Simulation summary

- monoclinic CoFe₃As₈ in P2/m, no. 10: r2SCAN mean Bader basin volume (Fe) 10.7 Å³, mean Bader basin volume (Co) 11.0 Å³, mean Bader basin volume (As) 17.5 Å³
- tetragonal In₂Pd₆B in P4/mmm, no. 123: r2SCAN mean Bader basin volume (Pd) 16.7 Å³, mean Bader basin volume (In) 15.8 Å³, mean Bader basin volume (B) 6.0 Å³
- tetragonal Ni₂FeNb in I4/mmm, no. 139: r2SCAN mean Bader basin volume (Nb) 12.8 Å³, mean Bader basin volume (Fe) 11.7 Å³, mean Bader basin volume (Ni) 12.6 Å³
- rhombohedral PaNBr in R3̄m, no. 166: r²SCAN+rVV10 mean Bader basin volume (Pa) 18.8 Å³, mean Bader basin volume (N) 13.0 Å³, mean Bader basin volume (Br) 33.9 Å³
- rhombohedral Fe₉Nb₂La in R3̄m, no. 166: r2SCAN mean Bader basin volume (La) 19.1 Å³, mean Bader basin volume (Nb) 15.8 Å³, mean Bader basin volume (Fe) 13.6 Å³
- hexagonal Ra₃CoC₃N₃ in P6₃/m, no. 176: r2SCAN mean Bader basin volume (Ra) 32.1 Å³, mean Bader basin volume (Co) 20.3 Å³, mean Bader basin volume (C) 11.7 Å³, mean Bader basin volume (N) 20.5 Å³
- NbTe3 in P21/m: r²SCAN+rVV10 mean Bader basin volume (Nb) 15.1 Å³, mean Bader basin volume (Te) 31.7 Å³
- monoclinic NpNaRb₂Br₆ in P2₁/c, no. 14: r²SCAN+U mean Bader basin volume (Rb) 30.0 Å³, mean Bader basin volume (Na) 9.8 Å³, mean Bader basin volume (Np) 22.0 Å³, mean Bader basin volume (Br) 44.2 Å³
- rhombohedral Sn₂Zn₂Ni₃ in R3m, no. 160: r2SCAN mean Bader basin volume (Ni) 13.2 Å³, mean Bader basin volume (Zn) 13.1 Å³, mean Bader basin volume (Sn) 19.0 Å³
- tetragonal Ga₄Pd₃La₂Si in P4̄m2, no. 115: r2SCAN mean Bader basin volume (La) 22.0 Å³, mean Bader basin volume (Pd) 21.9 Å³, mean Bader basin volume (Ga) 16.3 Å³, mean Bader basin volume (Si) 20.3 Å³
- rhombohedral Al₂SrSb₂ in R3̄m, no. 166: r²SCAN+rVV10 mean Bader basin volume (Sr) 20.7 Å³, mean Bader basin volume (Al) 12.9 Å³, mean Bader basin volume (Sb) 48.3 Å³
- tetragonal Cu₂VNbSi₄ in P4mm, no. 99: r2SCAN mean Bader basin volume (Nb) 13.8 Å³, mean Bader basin volume (V) 10.1 Å³, mean Bader basin volume (Cu) 11.6 Å³, mean Bader basin volume (Si) 14.7 Å³
- BaTiGe3O9 in P-6c2: r2SCAN mean Bader basin volume (Ba) 27.0 Å³, mean Bader basin volume (Ti) 6.8 Å³, mean Bader basin volume (Ge) 7.9 Å³, mean Bader basin volume (O) 15.9 Å³
- cubic Mn₄TaTi in F4̄3m, no. 216: r2SCAN mean Bader basin volume (Ti) 10.3 Å³, mean Bader basin volume (Ta) 16.7 Å³, mean Bader basin volume (Mn) 13.6 Å³
- monoclinic Cu₂PtTi in P2₁/m, no. 11: r2SCAN mean Bader basin volume (Ti) 9.3 Å³, mean Bader basin volume (Pt) 19.3 Å³, mean Bader basin volume (Cu) 12.9 Å³
- orthorhombic Al₂Zn₉Ca₃ in Immm, no. 71: r2SCAN mean Bader basin volume (Ca) 13.8 Å³, mean Bader basin volume (Zn) 20.3 Å³, mean Bader basin volume (Al) 15.7 Å³
- hexagonal SnMgCa in P6̄2m, no. 189: r2SCAN mean Bader basin volume (Ca) 15.7 Å³, mean Bader basin volume (Mg) 9.1 Å³, mean Bader basin volume (Sn) 55.4 Å³
- BaV(PO4)2 in P-1: r²SCAN+U mean Bader basin volume (Ba) 24.4 Å³, mean Bader basin volume (V) 6.7 Å³, mean Bader basin volume (P) 2.8 Å³, mean Bader basin volume (O) 15.2 Å³
- tetragonal AuPt₃Hf₂ in P4mm, no. 99: r2SCAN mean Bader basin volume (Hf) 12.0 Å³, mean Bader basin volume (Pt) 20.2 Å³, mean Bader basin volume (Au) 19.9 Å³
- Rh2TaGe in Cmcm: r2SCAN mean Bader basin volume (Rh) 16.8 Å³, mean Bader basin volume (Ta) 13.5 Å³, mean Bader basin volume (Ge) 13.6 Å³
- monoclinic RhPtLi₄O₆ in C2, no. 5: r2SCAN mean Bader basin volume (Li) 2.9 Å³, mean Bader basin volume (Pt) 12.1 Å³, mean Bader basin volume (Rh) 10.7 Å³, mean Bader basin volume (O) 12.4 Å³
- monoclinic C₉H₁₈O₅ in P2₁, no. 4: r²SCAN+rVV10 mean Bader basin volume (C) 7.0 Å³, mean Bader basin volume (H) 5.0 Å³, mean Bader basin volume (O) 14.7 Å³
- orthorhombic GaFrO₂ in Ima2, no. 46: r2SCAN mean Bader basin volume (Fr) 33.2 Å³, mean Bader basin volume (Ga) 8.5 Å³, mean Bader basin volume (O) 16.2 Å³
- tetragonal Cu₄CaAs₂ in P4₂/mnm, no. 136: r2SCAN mean Bader basin volume (Ca) 12.8 Å³, mean Bader basin volume (Cu) 13.0 Å³, mean Bader basin volume (As) 21.6 Å³
- Cs4Pa3US12 in Im-3m: r²SCAN+rVV10 mean Bader basin volume (Cs) 34.9 Å³, mean Bader basin volume (Pa) 18.7 Å³, mean Bader basin volume (U) 18.5 Å³, mean Bader basin volume (S) 30.5 Å³
- tetragonal Sn₂AgLa₅ in I4/mmm, no. 139: r2SCAN mean Bader basin volume (La) 27.5 Å³, mean Bader basin volume (Ag) 29.6 Å³, mean Bader basin volume (Sn) 38.8 Å³
- tetragonal PbTl₄Se₃ in P4/ncc, no. 130: r²SCAN+rVV10 mean Bader basin volume (Tl) 27.8 Å³, mean Bader basin volume (Pb) 25.9 Å³, mean Bader basin volume (Se) 31.0 Å³
- cubic GaCuPdNi in F4̄3m, no. 216: r2SCAN mean Bader basin volume (Ni) 11.9 Å³, mean Bader basin volume (Pd) 15.8 Å³, mean Bader basin volume (Cu) 11.0 Å³, mean Bader basin volume (Ga) 11.6 Å³
- tetragonal PdRhMo in I4mm, no. 107: r2SCAN mean Bader basin volume (Mo) 13.2 Å³, mean Bader basin volume (Rh) 15.2 Å³, mean Bader basin volume (Pd) 15.6 Å³
- CuCo2Fe3(PO4)6 in P1: r²SCAN+U mean Bader basin volume (Cu) 7.7 Å³, mean Bader basin volume (Co) 9.1 Å³, mean Bader basin volume (Fe) 7.4 Å³, mean Bader basin volume (P) 2.8 Å³, mean Bader basin volume (O) 14.8 Å³
- rhombohedral Ti₂Se₂S in R3̄m, no. 166: r²SCAN+rVV10 mean Bader basin volume (Ti) 9.6 Å³, mean Bader basin volume (Se) 28.0 Å³, mean Bader basin volume (S) 20.5 Å³
- Li2Co(CO3)(SO4) in P21/m: r²SCAN+U mean Bader basin volume (Li) 3.6 Å³, mean Bader basin volume (Co) 9.5 Å³, mean Bader basin volume (C) 3.5 Å³, mean Bader basin volume (S) 3.4 Å³, mean Bader basin volume (O) 16.0 Å³